Calculated properties

HfTi2S4Se2 [P-3m1, no. 164]; r²SCAN+D3(BJ); atomic volume: 21.1 Å³ per atom
Ca2Pt4Ge3As [P-4m2, no. 115]; DFT-r2SCAN; unscreened free-carrier plasma energy ħω_p: 4.59 eV; smallest principal Drude plasma energy ħω_p: 2.41 eV; lowest-energy plasmon: 15.31 eV; quasi-static Q_LSPR (−ε1/ε2) at 633 nm: 0.68; solar energy absorption of an opaque layer: 37 %; VLT (10 nm film): 38 %